{"compound": "BiSnSe2Br", "space_group": "C2/m, #12", "method": "r2SCAN+rVV10", "unit cell volume [Å³]": 599.4, "number of formula units Z": 4}
{"compound": "CdHgSSe", "space_group": "Ima2, #46", "method": "r2SCAN meta-GGA", "unit cell volume [Å³]": 880.1, "number of formula units Z": 8}
{"compound": "C17H13CuN3O6", "space_group": "C2, #5", "method": "r2SCAN+rVV10", "unit cell volume [Å³]": 1507, "number of atoms in the cell": 160, "volume per atom [Å³]": 9.420}
{"compound": "MgFeNi2C", "space_group": "P4/mmm, #123", "method": "HSE06 hybrid DFT", "remark": "doubtful", "unit cell volume [Å³]": 57.67, "number of atoms in the cell": 5}
{"compound": "BaCu5In2", "space_group": "Immm", "method": "r2SCAN meta-GGA", "unit cell volume (16 atoms) [Å³]": 310.2}
{"compound": "AlNi", "space_group": "C2/m", "method": "SevenNet-0 (machine-learned potential)", "unit cell volume [Å³]": 260.0, "number of atoms in the cell": 20}
{"compound": "La2C2N4O", "space_group": "C2/c, #15", "method": "r2SCAN meta-GGA", "unit cell volume (36 atoms) [Å³]": 499.3}
{"compound": "Ga7Ta8ReF48", "space_group": "P1, #1", "method": "r2SCAN meta-GGA", "unit cell volume [Å³]": 1022, "number of formula units Z": 1}
{"compound": "ZrTaN3", "space_group": "Pnma", "method": "r2SCAN meta-GGA", "unit cell volume (20 atoms) [Å³]": 212.4}
{"compound": "Hf2Ti3MoN6", "space_group": "Cm, #8", "method": "DFT (PBEsol)", "unit cell volume [Å³]": 243.6, "number of atoms in the cell": 24}
{"compound": "Ti5CuSb3", "space_group": "P63/mcm", "method": "r2SCAN meta-GGA", "unit cell volume (18 atoms) [Å³]": 314.6}
{"compound": "Al6P5As", "space_group": "P3m1, #156", "method": "DFT (PBEsol)", "unit cell volume [Å³]": 250.3, "number of atoms in the cell": 12}
{"compound": "Tl2YbP4O12", "space_group": "I-4", "method": "r2SCAN meta-GGA", "unit cell volume [Å³]": 565.8, "number of atoms in the cell": 38}
{"compound": "GeSi5N8", "space_group": "Pm, #6", "method": "PET-OMat-S (machine-learned potential)", "unit cell volume [Å³]": 153.2, "number of formula units Z": 1, "volume per atom [Å³]": 10.95}
{"compound": "Th4N2Bi2SO", "space_group": "C222, #21", "method": "r2SCAN meta-GGA", "unit cell volume (20 atoms) [Å³]": 469.8}
{"compound": "Ti3Mn2Co", "space_group": "P4/mmm, #123", "method": "r2SCAN meta-GGA", "unit cell volume (6 atoms) [Å³]": 79.38}
{"compound": "Ac2Rh3Zn", "space_group": "R-3m, #166", "method": "DFT (PBE)", "unit cell volume (hexagonal axes) [Å³]": 370.1, "number of formula units Z": 3}
{"compound": "Zn3S2Se", "space_group": "C222", "method": "PET-MAD-S 1.6+D3(BJ) (machine-learned potential)", "unit cell volume (Z = 2) [Å³]": 220.1}
{"compound": "Ba2InSbS5", "space_group": "Cmc21, #36", "method": "MACE-MPA-0 (machine-learned potential)", "unit cell volume [Å³]": 1007, "number of atoms in the cell": 36}
{"compound": "HfSi2", "space_group": "P6222, #180", "method": "r2SCAN meta-GGA", "unit cell volume (Z = 3) [Å³]": 144.1}
{"compound": "Cs2Ce2HfS6", "space_group": "C2/m, #12", "method": "r2SCAN+rVV10", "unit cell volume [Å³]": 693.4, "number of formula units Z": 2}
{"compound": "WCl6", "space_group": "R-3, #148", "method": "HSE06+D3", "unit cell volume (hexagonal axes, 21 atoms) [Å³]": 595.0}
{"compound": "NiO", "space_group": "Fm-3m, #225", "method": "r2SCAN+U", "unit cell volume (8 atoms) [Å³]": 73.68}
{"compound": "Ti2Al", "space_group": "Cmcm", "method": "HSE06 hybrid DFT", "unit cell volume (Z = 4) [Å³]": 196.6, "volume per atom [Å³]": 16.38}